First-principles data

| compound | symmetry | case | theory | V/N [Å^3/atom] |
|---|---|---|---|---|
| Ga5PAs4 | No. 119 | (001) in-plane biaxial strain of -0.8% | DFT-r2SCAN | 22.0 |
| NpK3S4 | No. 13 | - | r²SCAN+rVV10 | 28.0 |